Simulation summary

Al2NiY6 [P-62m] by r²SCAN => magnetic moment at the Ni site 0.12 μ_B, magnetic moment at the Al site -0.10 μ_B